HgRb2F4 (I4/mmm, No. 139); DFT (r2SCAN); cell volume V (14 atoms): 288.7 Å³; volume per atom: 20.62 Å³
wurtzite AlP (P63mc, No. 186); GFN1-xTB (tight binding); cell volume V (4 atoms): 86.08 Å³
Ir2Ti3Ge3 (P-62m, No. 189); DFT (r2SCAN); cell volume V (Z = 1): 126.5 Å³
Sn2Mn2Ca (I4/mmm, No. 139); DFT (r2SCAN); cell volume V (Z = 2): 236.8 Å³